Calculated properties

DFT-r2SCAN predicts that BaSrCuAs2 (No. 36) (remark: doubtful: it relaxed to a cell whose proportions differ from the given one's by over 8%) has an average DOS within approximately ±0.2 eV of the Fermi level of 0.593 states/eV per atom. DFT-HSE06 predicts that O on the As site in Ga5As3S3 (No. 25) (1c position, (x, y, z) = (0.5, 0, 0.26)) has a charge-state transition level (1+/1-) referenced to the VBM of 1.04 eV and a charge-state transition level (1+/1-) under the CBM of 0.67 eV. DFT-r2SCAN predicts that Ti3NbAu2C2 (No. 156) has a 450 nm reflectance of 48 %, a 550 nm reflectance of 48 %, a 633 nm reflectance of 49 % and a 650 nm reflectance of 51 %. DFT-r2SCAN predicts that beta-pyrochlore RbOs2O6 has a shear elastic modulus of 85 GPa and a Young modulus of 211 GPa. DFT-r2SCAN predicts that Cu3Sc3SeS5 (No. 157) (same cell size and shape as Cu3Al3SeS5) has a lowest zone-centre optic mode frequency (negative when imaginary) of -43.15 1/cm. DFT-r2SCAN predicts that Tb5Ga3 (No. 140) (remark: 4f moments left out) has a volume scaling exponent of the magnetic moment of 2.87 and an incompressibility K of 59.1 GPa. DFT-r2SCAN predicts that La2Pt4Ga3Sb (No. 115) has an average Bader charge of La of 1.68 e, an average Bader charge of Pt of -1.26 e, an average Bader charge of Ga of 0.46 e and an average Bader charge of Sb of 0.31 e. r²SCAN+rVV10 predicts that Rb3LaPm2S6 (No. 12) has an enthalpy of formation of -2.16 eV atom⁻¹.